r2SCAN predicts that Li3SmSb2 [P-3m1] (remark: 4f moments left out) has a magnetic moment of 0.00 μ_B/atom.

MACE-MPA-0 (machine-learned potential) gives Ge2Si3 [R3m] (biaxially strained by +1.2% in the (0001) plane) an elastic strain energy of 3.416 meV/atom and an average of the two in-plane principal stresses (tension taken as positive) of 2.071 GPa.

PBEsol gives Si2CO6 [C2] a V/N of 10.4 Å^3/atom.

vdW-DF-cx gives Pb2TiO4 [Imm2] a heat of formation of -2.03 eV/atom.

PBE gives Cd2SeTe [P3m1] (biaxially strained by +0.75% in the (0001) plane) a V/N of 33.0 Å^3/atom.

PBEsol predicts that KSiBO4 [P31c] has a V/N of 11.7 Å^3/atom.

LDA gives RbScS2 [R-3m] a heat of formation of -1.91 eV/atom.

r2SCAN gives BaAu4Cd2 [I4/mcm] a V/N of 23.2 Å^3/atom.